First-principles data

Crystal, Space group, Functional, Reciprocal screening length [Å⁻¹]
Ag2CdSiS4, Pmn21, a fit to the RPA's screening (on r2SCAN's bands), 1.28
ordered Mg0.25Cd0.75Se, P-43m, a fit to the RPA's screening (on r2SCAN's bands), 1.17
wulfenite (PbMoO4), I41/a, a fit to the RPA's screening (on r2SCAN's bands), 1.32
TiSn4Ge3O12, R-3, a fit to the RPA's screening (on r2SCAN's bands), 1.26